Q: What does DFT (r2SCAN) give for ZrTl2Si3O9 [P6_3/m]?
A: The hull distance is 0.0 meV/atom, the cohesive energy is 6.07 eV/atom, the density is 5.53 g/cm³ and the E_form (SOC) is -2.749 eV/atom.

Q: What does r2SCAN+rVV10 give for cuprous azide [I4_1/amd]?
A: The hull distance is 598 meV/atom, the cohesive energy is 4.07 eV/atom and the density is 3.85 g/cm³.
Experiment gives CuN3 (tetragonal, I41/a) a density of 3.26 g/cm³ (298 K).

Task: estimate the r2SCAN+U result for PuBiY2O8 [Cmmm].
Answer: hull distance 100 meV/atom and density 7.23 g/cm³

Q: What does r2SCAN+rVV10 give for LiK2AsBr6 [R-3]?
A: The hull distance is 30 meV/atom, the cohesive energy is 2.85 eV/atom and the density is 3.66 g/cm³.

Q: What does r2SCAN+rVV10 give for AcSm2Cs3Te6 [C2/m] (remark: 4f levels left out)?
A: The hull distance is 6 meV/atom, the density is 5.58 g/cm³ and the E_form (SOC) is -1.691 eV/atom.

Task: estimate the DFT (r2SCAN) result for TaInRa2O6 [Fm-3m].
Answer: hull distance 0.0 meV/atom, cohesive energy 5.93 eV/atom, density 9.47 g/cm³ and E_form (SOC) -2.893 eV/atom

Q: What does DFT (r2SCAN) give for lead zirconate titanate 50/50 [Cm]?
A: The hull distance is 29 meV/atom, the cohesive energy is 5.92 eV/atom, the density is 7.81 g/cm³ and the E_form (SOC) is -2.552 eV/atom.

Q: What does r2SCAN+rVV10 give for Bi4SiSe7 [P-3m1]?
A: The hull distance is 112 meV/atom, the cohesive energy is 3.16 eV/atom, the density is 7.11 g/cm³ and the E_form (SOC) is -0.249 eV/atom.